KEuZnTe3 (Cmcm, orthorhombic) by r²SCAN+rVV10 -> heat of formation -1.15 eV/atom
Sr6ZrSe8 (Fm-3m) by revTPSS (remark: doubtful: it includes the strain energy of another functional's geometry) -> heat of formation -2.02 eV/atom
Nb2SnB (P6_3/mmc, hexagonal) by r2SCAN -> heat of formation -0.48 eV/atom
MgIrRuCoC (Pmmm, orthorhombic), periodic 3/3 multilayer by r2SCAN -> heat of formation -0.02 eV/atom
Heusler MnPd2Ge by r2SCAN -> heat of formation -0.44 eV/atom
Ti3WAlCo (Amm2, orthorhombic) by r2SCAN -> heat of formation -0.25 eV/atom
LiLuIn2F6 (Fm-3m, cubic) by r2SCAN -> heat of formation -3.01 eV/atom
BaPdBi (P63/mmc) by r²SCAN+rVV10 -> heat of formation -0.84 eV/atom